DFT results

AgBF₅ in #85 by PBEsol -> unit cell volume (Z = 2) 178.8 Å³
Pb3IF5 in P4/nmm by r2SCAN+rVV10 -> unit cell volume 362.7 Å³, number of atoms in the cell 18
CrW₃ intermetallic in #225 by PBE -> unit cell volume (Z = 4) 241.4 Å³
alpha-calcium pentafluoroaluminate by PBE -> unit cell volume (Z = 4) 381.1 Å³
NaNbS3 in R3c by MACE-MPA-0+D3(BJ) (machine-learned potential) -> unit cell volume (hexagonal axes) 639.4 Å³, number of atoms in the cell 30
Ca₇As₃O₂ in #139 by PBEsol -> unit cell volume 509.6 Å³, number of atoms in the cell 24
indium monobromide in #63 by r2SCAN+rVV10 -> unit cell volume (Z = 4) 248.9 Å³
manganese tungsten oxide (Mn₃WO₆) in #148 by r2SCAN+U -> unit cell volume (hexagonal axes, 60 atoms) 717.0 Å³